Calculated properties

Q: What does PBEsol give for Ca3SSe2 in No. 71?
A: The long-wavelength refractive index (mean over directions) is 2.374.

Q: What does PBEsol give for Al3P2As in No. 156?
A: The long-wavelength refractive index (mean over directions) is 2.951 and the birefringence (extraordinary less ordinary index) is -0.003.

Q: What does PBEsol give for SrBaNI in P63mc?
A: The long-wavelength refractive index (mean over directions) is 2.460.